crystal & symmetry & case & method & remark & result \\
\hline
C10H4N2S2 & P21/c & +3% biaxial strain in the (010) plane & r2SCAN+rVV10 & - & calculated minimum vertical band gap 2.080 eV \\
Sc3PdSn3 & C2/m & - & DFT (r2SCAN) & - & Sc 3d orbital occupancy per atom 1.8; DOS-weighted average of E − E$_F$ over occupied Sc 3d states -1.65 eV; Pd 4d orbital occupancy per atom 9.3; DOS-weighted average of E − E$_F$ over occupied Pd 4d states -3.62 eV; Sn 5s orbital occupancy per atom 1.4; DOS-weighted average of E − E$_F$ over occupied Sn 5s states -7.81 eV \\
monoclinic Ti$_2$V$_2$O$_7$ & No. 12 & - & r2SCAN+U shifted to the HSE06 gap & - & refractive index at 589 nm normal to the ab plane 2.15; b-axis refractive index at 589 nm 2.15; refractive index along the a axis at 589 nm 2.24 \\
monoclinic Cs$_4$In$_4$Po$_3$Te & No. 8 & - & PET-MAD-S 1.6 (machine-learned potential) & - & polycrystalline shear modulus in the Voigt-Reuss-Hill approximation 9.44 GPa; Young's modulus E in the Hill approximation 23.96 GPa; isotropic Poisson ratio (VRH) 0.269; longitudinal wave velocity of the polycrystalline aggregate 2.337 km/s; v$_t$ (polycrystal) 1.313 km/s; elastic-constant Debye temperature T$_D$ 123.1 K \\
SrMgB2O5 & P21/c & Tb on Sr's site & r2SCAN with HSE06 band edges & - & ZPL (h⁺ capture at q = -1) 5.03 eV; lattice relaxation energy for hole capture by the -1 charge state 2.13 eV; average phonon energy ⟨ħω⟩ for hole trapping at a defect of charge -1 97 meV; Huang–Rhys factor S (lower bound, hole capture, q = -1) 21.9; classical barrier ΔE$_b$ for non-radiative hole capture in the -1 charge state 0.99 eV; PL band maximum ħω_max for radiative capture of a VBM hole in charge state -1 2.90 eV \\
monoclinic BaCoP$_2$O$_7$ & No. 14 & - & r2SCAN+U & - & P–O nearest-neighbor distance 1.51 Å; Co–O nearest-neighbor distance 2.00 Å; Ba–O nearest-neighbor distance 2.63 Å \\
tetragonal CrTiVO$_6$ & No. 102 & - & r2SCAN+U & - & effective mass of electrons 1.90 m_e \\
ScCrO4 & I41/amd & - & r2SCAN+U & - & ρ$_{calc}$ 3.84 g/cm³; formation energy ΔE$_{cp}$ relative to the most competing phases 59 meV atom⁻¹ \\
zinc-blende gallium arsenide & - & O$_{\mathrm{As}}$-H$_{\mathrm{i}}$ & hybrid DFT (HSE06) & - & binding energy of the complex (positive means attraction) for (O$_{\mathrm{As}}$-H$_{\mathrm{i}}$)$^{2+}$ from O$_{\mathrm{As}}^{+}$ + H$_{\mathrm{i}}^{+}$ 0.86 eV; binding energy of the complex (positive means attraction) for (O$_{\mathrm{As}}$-H$_{\mathrm{i}}$)$^{0}$ from O$_{\mathrm{As}}^{+}$ + H$_{\mathrm{i}}^{-}$ 1.91 eV \\
tetragonal Ba$_2$CaIn$_2$O$_6$ & No. 139 & - & r2SCAN with spin–orbit coupling & - & undoped electrical conductivity over relaxation time along the a axis at 900 K 0.00071 ×10¹⁸ per Ω m s; σ$_c$/τ (undoped, 900 K) 0.00013 ×10¹⁸ per Ω m s \\
dittmarite-type KNiPO$_4$·H$_2$O & - & - & r2SCAN+U & - & linear pressure coefficient of E$_g$ 24.3 meV/GPa; calculated hydrostatic deformation potential of the gap (dE_g/dlnV) -1.39 eV; calculated direct band gap deformation potential ∂E$_g$,dir/∂ln V -1.38 eV; d ln M/d ln V 0.00; K 57.3 GPa \\
A15 triniobium aluminide & No. 223 & isolated V impurity & DFT (r2SCAN) & it replaces Al; with a chemical potential of -1.05 eV for the replaced atom & ΔH$_{sol}$ (elemental solute reference) -0.61 eV \\